Al$_8$Cu$_3$Ni in C222, at 12 GPa by r2SCAN meta-GGA → volume 13.0 Å³/atom